1. NiAuSn in I4/mmm, -1.5% uniaxial strain along [100]: r2SCAN c-axis length 12.61 Å, crystallographic density Dx 12.06 g/cm^3, avg. NN distance rNN 2.669 Å, minimum first-shell distance around Ni 2.646 Å, maximum distance from Ni to its first-shell neighbors 2.860 Å, mean transverse strain ε_trans 0.530 %
2. LaY3Ag4O4 in I4mm, ε_biax = +1% in the (100) plane: r2SCAN c-axis length 15.26 Å, crystallographic density Dx 6.431 g/cm^3, avg. NN distance rNN 2.452 Å, minimum first-shell distance around Y 2.223 Å, maximum distance from Y to its first-shell neighbors 2.228 Å, out-of-plane strain normal to (100) -0.421 %